{"compound": "C7H16NPSi", "space_group": "P21/m", "method": "r2SCAN+rVV10", "principal EFG component Vzz at the P site [×10²¹ V/m²]": 8.56, "electric field gradient asymmetry η at the phosphorus nucleus": 0.05}
{"compound": "Ni9GaAl2", "space_group": "P4/mmm", "method": "r2SCAN meta-GGA", "principal EFG component Vzz at the Ga site [×10²¹ V/m²]": 0.30, "electric field gradient asymmetry η at the gallium nucleus": 0.00, "Ga quadrupolar coupling constant CQ (absolute value) [MHz]": 1.23, "highest Ga NQR frequency [MHz]": 0.617, "principal EFG component Vzz at the Al site [×10²¹ V/m²]": -0.04, "electric field gradient asymmetry η at the aluminum nucleus": 0.00}
{"compound": "Y2Ag6Al", "space_group": "P-3m1", "method": "r2SCAN meta-GGA", "principal EFG component Vzz at the Y site [×10²¹ V/m²]": 0.71, "electric field gradient asymmetry η at the yttrium nucleus": 0.00, "principal EFG component Vzz at the Ag site [×10²¹ V/m²]": 3.42, "electric field gradient asymmetry η at the silver nucleus": 0.05, "principal EFG component Vzz at the Al site [×10²¹ V/m²]": 0.12, "electric field gradient asymmetry η at the aluminum nucleus": 0.00}
{"compound": "TaNi3Pt4", "space_group": "I4/mmm", "method": "r2SCAN meta-GGA", "principal EFG component Vzz at the Ta site [×10²¹ V/m²]": -10.7, "electric field gradient asymmetry η at the tantalum nucleus": 0.05, "Ta quadrupolar coupling constant CQ (absolute value) [MHz]": 823, "highest Ta NQR frequency [MHz]": 176}